formula; symmetry; system; method; result
LaxCa1−xMg2Ni9 (x = 0.5); R-3m, No. 166; substitutionally disordered alloy; r²SCAN; "average magnitude of the local La spin moment (atomic spheres) 0.06 μB; average magnitude of the local Ni spin moment (atomic spheres) 0.46 μB"
Fe1−xPtx (x = 0.508); Fm-3m, No. 225; substitutionally disordered alloy; r²SCAN; "average magnitude of the local Fe spin moment (atomic spheres) 3.22 μB; average magnitude of the local Pt spin moment (atomic spheres) 0.36 μB"
AlxTi1−xN (x = 0.75); P63mc, No. 186; substitutionally disordered alloy; r²SCAN; average magnitude of the local Ti spin moment (atomic spheres) 0.19 μB
FePd1−xNix (x = 0.75); P4/mmm, No. 123; substitutionally disordered alloy; r²SCAN; "average magnitude of the local Fe spin moment (atomic spheres) 3.02 μB; average magnitude of the local Ni spin moment (atomic spheres) 0.79 μB; average magnitude of the local Pd spin moment (atomic spheres) 0.34 μB"